DFT results

Task: estimate the r2SCAN result for ZnLa2N2 [No. 139] (in the MgLa2N2 lattice).
Answer: resistivity times mean free path, ρλ (along c) 15.00 10⁻¹⁶ Ω m²

Task: estimate the r2SCAN+SOC result for positive charge carriers (holes) in Sr2ScNbO6 [No. 12].
Answer: highest power factor over relaxation time (300 K) 28 ×10¹⁰ W/(m K² s), highest power factor over relaxation time (600 K) 52 ×10¹⁰ W/(m K² s) and highest power factor over relaxation time (900 K) 63 ×10¹⁰ W/(m K² s)

Task: estimate the RPBE result for LaPO4 [P21/c] (remark: of the electrons alone, at long wavelengths).
Answer: refractive index 1.87 and birefringence 0.0838
In the lab, it shows a refractive index of 1.785 (monazite, at 589 nm, least principal value).

Task: estimate the a learned potential, on slabs that it relaxed and DFT didn't result for Nd2Pd2Pb [No. 127] (face: (0 0 1)).
Answer: mean surface energy of the equilibrium shape, from slabs that a learned potential relaxed and DFT didn't 1.24 J/m², share of the equilibrium shape on its main form of face, from slabs that a learned potential relaxed and DFT didn't 38 %, flatness of the equilibrium shape, from slabs that a learned potential relaxed and DFT didn't 1.06, elongation of the equilibrium shape, from slabs that a learned potential relaxed and DFT didn't 1, sphericity of the equilibrium shape, from slabs that a learned potential relaxed and DFT didn't 0.96 and share of the equilibrium shape on {001}, from slabs that a learned potential relaxed and DFT didn't 0.00 %